Computed values

Compound	Space group	System	Theory	Remark	Result
In<sub>6</sub>AuNiPd<sub>4</sub>	I4/mmm	-	SevenNet-0 (machine-learned potential)	-	lowest zone-center optical phonon frequency (negative if imaginary) -30.86 cm⁻¹
Y<sub>2</sub>NBi	P4/nmm	-	PBEsol	-	lowest zone-center optical phonon frequency (negative if imaginary) 49.78 cm⁻¹
WSTe	P-3m1	-	r2SCAN+rVV10	-	lowest zone-center optical phonon frequency (negative if imaginary) 19.12 cm⁻¹
Zn<sub>2</sub>Cd<sub>4</sub>Se<sub>2</sub>Te<sub>3</sub>S	P1	+1% biaxial strain in the (100) plane	Stillinger-Weber (force field)	-	lowest zone-center optical phonon frequency (negative if imaginary) 64.76 cm⁻¹
SnSiC3	R-3m	on the lattice of GeSiC3	rVV10	-	lowest zone-center optical phonon frequency (negative if imaginary) 63.68 cm⁻¹
SnGa<sub>2</sub>Ni<sub>2</sub>	P-3m1	-	HSE06	-	lowest zone-center optical phonon frequency (negative if imaginary) 95.66 cm⁻¹
ScRu3C	Pm-3m	-	optB86b-vdW	-	lowest zone-center optical phonon frequency (negative if imaginary) 125.8 cm⁻¹
stannite-type SnHgCu<sub>2</sub>Te<sub>4</sub>	-	+1.5% biaxial strain in the (001) plane	PBEsol	-	lowest zone-center optical phonon frequency (negative if imaginary) 36.40 cm⁻¹
rhombohedral Ge4SSeTe2	R3m	-	r2SCAN	-	lowest zone-center optical phonon frequency (negative if imaginary) 40.97 cm⁻¹
GaIn<sub>6</sub>As<sub>3</sub>Sb<sub>4</sub>	Cm	at 2 GPa	PBEsol	-	lowest zone-center optical phonon frequency (negative if imaginary) 28.52 cm⁻¹
Cu<sub>2</sub>ZrSc<sub>3</sub>	P4/mmm	-	r2SCAN	-	lowest zone-center optical phonon frequency (negative if imaginary) 93.84 cm⁻¹
Al<sub>3</sub>Cu<sub>4</sub>Ti	I4/mmm	-	PBEsol	-	lowest zone-center optical phonon frequency (negative if imaginary) 116.2 cm⁻¹
BiAlCdTe	R3m	-	r2SCAN	-	lowest zone-center optical phonon frequency (negative if imaginary) 32.45 cm⁻¹; κ<sub>l</sub>,avg (300 K) 7.070 W m-1 K-1; 300 K lattice thermal conductivity (LTC) transverse to the c axis 7.264 W m-1 K-1; c-axis lattice thermal conductivity at 300 K 6.683 W m-1 K-1; direction-averaged lattice contribution to the thermal conductivity at 300 K with every element isotopically pure 7.175 W m-1 K-1
InAu<sub>3</sub>	Pm-3m	-	PBEsol	-	lowest zone-center optical phonon frequency (negative if imaginary) 54.64 cm⁻¹
AsSeCl	C2/m	at 2 GPa	rVV10	-	lowest zone-center optical phonon frequency (negative if imaginary) 66.45 cm⁻¹
Ba2Zn2AsSbF2	P4mm	-0.5% uniaxial strain along [100]	GAM	doubtful: the k-mesh, or the interpolation on it, may be too coarse	lowest zone-center optical phonon frequency (negative if imaginary) -31.29 cm⁻¹
SO2	Aea2	-	r2SCAN+D3(BJ)	-	lowest zone-center optical phonon frequency (negative if imaginary) 66.98 cm⁻¹
ordered CsCl<sub>0.2</sub>I<sub>0.8</sub>	Immm	-	r2SCAN	-	lowest zone-center optical phonon frequency (negative if imaginary) 11.72 cm⁻¹; mean clamped-ion dielectric constant 2.580; mean long-wavelength refractive index 1.606
ordered Sn<sub>0.125</sub>Si<sub>0.875</sub>	R3m	-	r2SCAN	-	lowest zone-center optical phonon frequency (negative if imaginary) 64.85 cm⁻¹; κ<sub>l</sub>,avg (300 K) 49.22 W m-1 K-1; 300 K lattice thermal conductivity (LTC) transverse to the c axis 63.36 W m-1 K-1; direction-averaged lattice contribution to the thermal conductivity at 300 K with every element isotopically pure 54.66 W m-1 K-1
PbZr<sub>3</sub>Ba<sub>4</sub>O<sub>12</sub>	Im-3m	+1.6% uniaxial strain along [111]	HSE06	-	lowest zone-center optical phonon frequency (negative if imaginary) 52.89 cm⁻¹
Au<sub>2</sub>InSb	Pm	+0.75% uniaxial strain along [010]	r2SCAN	-	lowest zone-center optical phonon frequency (negative if imaginary) 28.35 cm⁻¹
TiWCoCu	Pmmm	-1% uniaxial strain along [001]	PBEsol	-	lowest zone-center optical phonon frequency (negative if imaginary) 131.4 cm⁻¹
Al<sub>2</sub>Co<sub>3</sub>Ge<sub>2</sub>	Immm	-0.5% biaxial strain in the (100) plane	r2SCAN	-	lowest zone-center optical phonon frequency (negative if imaginary) 116.7 cm⁻¹
TiMoGe2Si2	Amm2	-	HSE06	-	lowest zone-center optical phonon frequency (negative if imaginary) 140.2 cm⁻¹
AlNiRuNb	I-4m2	at 8 GPa	PET-OMat-S (machine-learned potential)	-	lowest zone-center optical phonon frequency (negative if imaginary) 166.7 cm⁻¹
lutetium orthotantalate (LuTaO<sub>4</sub>)	P2/c	-	r2SCAN	-	lowest zone-center optical phonon frequency (negative if imaginary) 93.18 cm⁻¹
GaZn<sub>2</sub>AgO<sub>4</sub>	I-42m	-	SevenNet-0 (machine-learned potential)	-	lowest zone-center optical phonon frequency (negative if imaginary) 66.57 cm⁻¹
ordered Mg<sub>0.25</sub>Cd<sub>0.75</sub>S	R3m	-1.5% biaxial strain in the (10-10) plane	PET-OMAD-S (machine-learned potential)	-	lowest zone-center optical phonon frequency (negative if imaginary) 31.51 cm⁻¹
W<sub>2</sub>CuCoP<sub>4</sub>	P-3m1	-	SevenNet-0 (machine-learned potential)	-	lowest zone-center optical phonon frequency (negative if imaginary) 48.79 cm⁻¹
LuWO4	P2/c	+2.4% biaxial strain in the (010) plane, other dimensions held	MACE-MPA-0 (machine-learned potential)	-	lowest zone-center optical phonon frequency (negative if imaginary) -66.82 cm⁻¹
SnInV<sub>4</sub>C<sub>2</sub>	P-6m2	-	PET-MAD-S 1.6 (machine-learned potential)	-	lowest zone-center optical phonon frequency (negative if imaginary) 70.26 cm⁻¹
Ga<sub>4</sub>Co<sub>3</sub>Mn	P4/mmm	+2% uniaxial strain along [001]	PBEsol	-	lowest zone-center optical phonon frequency (negative if imaginary) 89.84 cm⁻¹